Computed values

Formula; Symmetry; Method; Remark; Result
TiAgZnAl; Pmmm; hybrid DFT (HSE06); doubtful: it relaxed to a cell whose proportions differ from the given one's by over 8%; "unit cell volume 63.89 Å³; number of formula units Z 1"
CeCu2Ge2; I4/mmm; PET-OMat-S (machine-learned potential); -; "unit-cell volume 176.1 Å³; number of atoms in the cell 10"
LiInTe₂; R3m; DFT (r2SCAN); -; unit cell volume (hexagonal axes, Z = 3) 397.4 Å³
Zr₂IBr₃; Pm; r2SCAN+rVV10; -; "unit cell volume 331.2 Å³; number of atoms in the cell 12"
BeMn₂N₂; I4/mmm; DFT (r2SCAN); -; "volume of the conventional unit cell 137.8 Å³; number of formula units Z 2"
PdAl₂; Fm-3m; DFT-PBE; -; "unit-cell volume (Z = 4) 210.4 Å³; volume per atom 17.54 Å³"
CaCu5-type ThFe₅; -; DFT-PBE; -; "unit cell volume 89.58 Å³; number of atoms in the cell 6; volume per atom 14.93 Å³"
Zn₇Sb; P-6m2; DFT (LDA); -; cell volume V (Z = 1) 128.8 Å³
C10H15N3O8; P1; r2SCAN+D3(BJ); -; unit cell volume (36 atoms) 301.3 Å³
LuCo₂Si₂; I4/mmm; DFT (r2SCAN); -; "unit cell volume 139.2 Å³; number of atoms in the cell 10"
GeO₂; Pna2₁; DFT (r2SCAN); -; unit cell volume (12 atoms) 185.0 Å³
LiTaO2; P63/mmc; DFT (r2SCAN); -; volume of the conventional unit cell (8 atoms) 75.76 Å³
WNb; P2₁/m; DFT-PBEsol; -; "cell volume 65.77 Å³; number of atoms in the cell 4"
half-Heusler LiZnN; -; PET-OMAD-S (machine-learned potential); -; cell volume V (12 atoms) 114.4 Å³
Cs2CO3; P21/c; MS2; -; "unit cell volume (24 atoms) 516.2 Å³; volume per atom 21.51 Å³"
SrAgTeF; P4/nmm; DFT (r2SCAN); -; "unit cell volume 182.0 Å³; number of formula units Z 2; volume per atom 22.75 Å³"
TaTi₂Mo₅; P4₂/mmc; EAM (force field); -; "cell volume (16 atoms) 259.8 Å³; volume per atom 16.23 Å³"
InGaAl2Sb4; Cm; DFT (r2SCAN); -; "conventional cell volume 490.1 Å³; number of formula units Z 2"
TiNbSb; I4mm; vdW-DF3-opt2; -; "volume of the unit cell 110.5 Å³; number of formula units Z 2"
Er₁₀Bi₂Pt₂Sn₇Ge₃O₄₂; C2/m; DFT (r2SCAN); -; "conventional cell volume 1605 Å³; number of formula units Z 2; volume per atom 12.16 Å³"
stishovite (SiO₂); P4₂/mnm; DFT-PBE; -; "volume of the unit cell 48.33 Å³; number of atoms in the cell 6"
TiN; -; DFT-PBEsol; -; "volume of the unit cell 75.05 Å³; number of atoms in the cell 8"
MgPb₂I₆; C2/m; r2SCAN+rVV10; -; "volume of the unit cell (Z = 2) 723.4 Å³; volume per atom 40.19 Å³"
Mo₂W₂PdPt₇; Pmm2; PET-OMat-S (machine-learned potential); -; "cell volume 184.5 Å³; number of formula units Z 1"
BeCu₂GeS₄; Ama2; DFT (r2SCAN); -; "unit cell volume 552.3 Å³; number of formula units Z 4; volume per atom 17.26 Å³"
NaBiPI; R3m; PET-OMat-S (machine-learned potential); -; "cell volume V (hexagonal axes) 361.2 Å³; number of formula units Z 3"
Ag₇AuAlGeSb; Cm; PET-OMAD-S (machine-learned potential); -; "cell volume V (Z = 2) 380.8 Å³; volume per atom 17.31 Å³"
FePtNiCu; I-4m2; EAM (force field); -; "cell volume V 94.12 Å³; number of formula units Z 2"
B₄As₃P; Cm; DFT (LDA); -; unit cell volume (Z = 2) 204.4 Å³
BaEu₂Cu₆Al₃; C2/m; DFT-PBEsol; -; volume of the unit cell (24 atoms) 484.2 Å³
CaY2Ag2Au; I4mm; r2SCAN+D3(BJ)-ATM; -; "conventional cell volume 564.3 Å³; number of formula units Z 4"
LiBa₂RuO₆; Fm-3m; WC; -; "unit-cell volume 515.3 Å³; number of formula units Z 4"